amorphous HfAlZrON (19.5 at.% Hf, 11.5 at.% Al, 8.8 at.% Zr, 33.1 at.% O and 27.1 at.% N) by r2SCAN with HSE06's shift (remark: a learned potential made the glass) -> calculated Tauc gap 3.368 eV, refractive index at 633 nm 2.353
Sc4Ru3Pd (P4/mmm), Ag substituting for Pd, 1 in 4 by DFT-HSE06 -> density of states within about 0.4 eV of the Fermi level 0.384 states/eV per atom
I4/mmm Sr4As2O(001) on Pn-3m SiC2N4(100) by r2SCAN+rVV10 -> work of separation 0.604 J/m², shortest distance across 2.44 Å, interface dipole -2.64 eV
Rb2TeSOF4 (Cm) by DFT-PBEsol -> transverse speed of sound in a polycrystal 1.354 km/s, elastic Debye temperature 166.1 K
K2ZnSb(SH)S3 (P-1) by DFT-r2SCAN -> electron mass (at 13° from a) 0.48 m_e, electron mass (at 18° from [011]) 1.4 m_e, electron mass (at 8° from [01−1]) 2.6 m_e
2H graphite (carbon), -0.75% strain applied along the [1-100] axis by rVV10 -> reflectance at 589 nm 27.80 %, refractive index at 589 nm 2.554, extinction coefficient at 589 nm 1.232, refractive index at 193 nm 0.935, extinction coefficient at 193 nm 0.410; vs observed: unstrained C (graphite, P63/mmc): refractive index 2.5 (at 589 nm)
ordered W0.5Mo0.5TeS (P-6m2), absolute temperature 300 K by r2SCAN+rVV10 -> frequency below which heat is carried (50%) 83 cm-1, frequency below which heat is carried (90%) 126 cm-1
C12H16AgBF4N4O2 (P-4), (111)-oriented surface, top layer N (out of CN), then 2 H (out of CH2N), a half layer of C, HF, H, C3H3, a half layer of H and CH, from the bulk band edges by DFT-HSE06 -> surface ionization energy 7.85 eV
TaCo2B2 (I4/mmm) by DFT-r2SCAN -> volume 9.5 Å³/atom
TbBi2O4Br (P4/mmm) by DFT-r2SCAN -> rms displacement at 298 K (Br, c) 0.129 Å, rms displacement at 298 K (Br, perpendicular to c) 0.118 Å
YFeAl4 (Pmma) by DFT-r2SCAN (remark: metallic, and in good metals electrons carry most of the heat) -> bulk over shear modulus 1.35, longitudinal sound speed 6.72 km/s, transverse sound speed 4.10 km/s, mean sound speed 4.53 km/s, Debye temperature 523 K, minimum lattice thermal conductivity 1.2 W/(m K)
amorphous Si57Ba27B16 oxynitride with 55% N by r2SCAN with HSE06's shift (remark: a learned potential made the glass) -> calculated Tauc gap 4.621 eV, refractive index at 633 nm 1.817
I-42d CuAlTe2(001) on P-3m1 BaMg2P2(10-11) by r2SCAN+rVV10 -> shortest distance across 2.99 Å
Sm2Rh3Zn (R-3m), (11-26)-oriented surface by DFT-r2SCAN -> work function 3.49 eV
Cd2ZnTe3 (Cmc21) by DFT (LDA) -> hole mass (harmonic mean over directions) 0.151 m_e
Cu2ZrSe2S (C2/m) by DFT-r2SCAN -> hole mass (along b) 0.33 m_e, hole mass (at 15° from c) 1.2 m_e, hole mass (at 15° from the normal to the bc plane) 1.6 m_e
RbNiScCl6 (P312) by r2SCAN+U+rVV10 -> hole mass (in the ab plane) 4.8 m_e, hole mass (along c) 28 m_e
Ba3Tm2O5Cl2 (I4/mmm), Br at the Cl position, 1 out of 4 by DFT-PBEsol -> lattice constant a 4.340 Å, lattice constant c 24.86 Å, mean distance from the doped site to its 14 nearest neighbours 3.492 Å, change in volume per atom 1.233 %
ZnMnSnS4 (Imma) by DFT-r2SCAN -> nearest neighbours (Zn–S) 2.31 Å, nearest neighbours (Sn–S) 2.52 Å, nearest neighbours (Mn–S) 2.54 Å
NbMoPt6 (Pmm2) by DFT-r2SCAN (remark: metallic, and in good metals electrons carry most of the heat) -> bulk over shear modulus 2.79, longitudinal sound speed 4.76 km/s, transverse sound speed 2.34 km/s, mean sound speed 2.63 km/s, Debye temperature 315 K, minimum lattice thermal conductivity 0.85 W/(m K)
Pd5Cu3 (P4/mmm), +1.5% shear strain between [100] and [001] by OFR2 -> density of states within about 0.2 eV of the Fermi level 1.103 states/eV per atom
Y3RuO7 (Amm2) by r2SCAN shifted to the HSE06 gap -> refractive index at long wavelengths 2.26, electronic permittivity 5.10, refractive index at 589 nm 2.41, birefringence at long wavelengths 0.012, birefringence at 589 nm 0.041, onset of direct absorption at 1 per μm 2.54 eV
CdTlSb (Pnma) by r2SCAN+rVV10 -> reflectance (450 nm) 62 %, reflectance (550 nm) 61 %, reflectance (633 nm) 55 %, reflectance (650 nm) 54 %
Ni0.75Cu0.25Nb2O6 (Pbcn), disordered solid solution by r2SCAN+U -> mixing energy 1.4 meV/atom, interaction parameter 0.067 eV per shared site, net spin moment 0.19 μB/atom, density 5.62 g/cm³, volume above Vegard's law -0.1 %